Simulation summary

Crystal & Symmetry & Case & Functional & Result \\
\hline
B19 MoRh & Pmma & (001) surface & DFT (r2SCAN) & E$_{ads}$(H) from r2SCAN -0.74 eV; E$_{ads}$(S) from r2SCAN -2.795 eV; r2SCAN adsorption energy of H relative to that of S 2.05 eV \\
Ir$_6$InSn$_2$B$_3$(0001) & P-62m, No. 189 & slab: large & DFT (r2SCAN) & E$_{ads}$(H) from r2SCAN -0.35 eV; E$_{ads}$(S) from r2SCAN -1.06 eV; r2SCAN adsorption energy of H relative to that of S 0.71 eV \\
Cu$_9$Sn$_8$(111) & Fmm2, No. 42 & slab: large & DFT (r2SCAN) & E$_{ads}$(H) from r2SCAN -0.18 eV; adsorption energy of CO calculated with the r²SCAN functional -1.26 eV; difference in adsorption energy (H minus CO) at the r2SCAN level 1.09 eV \\